With PET-OMAD-S (machine-learned potential), we obtain for Ag2Mg3Zn [P63/mmc] a unit cell volume of 223.8 Å³ and a number of formula units Z of 2.